Calculated properties

Compound	Symmetry	Theory	Mean surface energy of the equilibrium shape [J/m²]	Share of the equilibrium shape on its main form of face [%]	Flatness of the equilibrium shape	Elongation of the equilibrium shape	Sphericity of the equilibrium shape	Formation energy of a 5 nm particle [eV per atom]
monoclinic KUSe4	C2/m, no. 12	r2SCAN+rVV10	0.31	41	1.54	1.49	0.80	-1.082